First-principles data

| formula | symmetry | system | theory | surface energy per unit area [J/m²] |
|---|---|---|---|---|
| SnCuAuAg | P2₁/m, no. 11 | (010) slab, 9.0 Å thick | DFT (PBEsol) | 0.9 |